Computed values

Formula  Space group  Theory  Remark  Result
monoclinic Ba2Ti13O22  Cc  r2SCAN+U  -  magnetic moment 0.00 μB/formula unit
monoclinic KCd2Br5  P21/m  r2SCAN+rVV10  -  total spin moment per formula unit 0.00 μB
Y5Se7  C2/m  r2SCAN+rVV10  -  total spin moment 0.00 μB/formula unit
monoclinic Ca2Nb2O7  P21  r2SCAN  -  net magnetic moment 0.00 μB per formula unit
rhombohedral CaRuO3  R-3  r2SCAN  -  total spin moment per formula unit 0.00 μB
hexagonal Al4SiC4  -  r2SCAN  -  net magnetic moment 0.00 μB/formula unit
hexagonal Fe3GaSn2  P6/mmm  PBEsol+SOC  -  net magnetic moment 0.00 μB per formula unit
triclinic CuMg3AlTe5  P1  r2SCAN+rVV10  -  net moment per formula unit 0.00 μB
CsHg2Bi  Pnma  r2SCAN  -  magnetic moment 0.00 μB per formula unit
orthorhombic TaMoO4  Cmmm  r2SCAN+U  -  magnetic moment per formula unit 0.00 μB
MnFePtNi5  Amm2  PW91  another spin order may be lower  M_tot per f.u. 9.71 Bohr magnetons
γ-TaON  -  PBE  -  total spin moment 0.00 μB per formula unit
YTiF6  Fm-3m  r2SCAN  another spin order may be lower  total spin moment per formula unit 1.00 μB
SrTh2Zr6N9  C2/m  r2SCAN  -  net magnetic moment 0.00 μB/formula unit
trigonal La2GeI2  P-3m1  rev-vdW-DF2  -  total magnetic moment 0.00 μB per formula unit
Ac2CuUS6  C2/m  r2SCAN  -  M_tot per f.u. 0.00 Bohr magnetons